Simulation summary

Q: What does PET-OMat-S (machine-learned potential) give for Ba4Cl3I2Sb (Cm, monoclinic) (remark: doubtful: the cell and its end members may not have kept one structure)?
A: The mixing enthalpy with respect to C2/m Ba4SbI5 and C2/m Ba4SbCl5 is 17.47 meV atom⁻¹.